Simulation summary

- CuFeSe₂ (P4̄2m, No. 111), temperature: 300 K: r2SCAN lattice thermal conductivity (a) 3.5 W/(m K), lattice thermal conductivity (b) 3.5 W/(m K), lattice thermal conductivity (c) 2.3 W/(m K)
- BaLa₂PdO₅ (P4/mbm, No. 127), temperature: 600 K: r2SCAN lattice thermal conductivity 1.5 W/(m K), isotopically pure lattice thermal conductivity 1.5 W/(m K), lattice thermal conductivity in 100 nm grains 1.4 W/(m K), lattice thermal diffusivity 0.61 mm²/s, isochoric heat capacity 2.53 MJ/(m³ K), heat capacity weighted anharmonic linewidth percent of frequency 6.8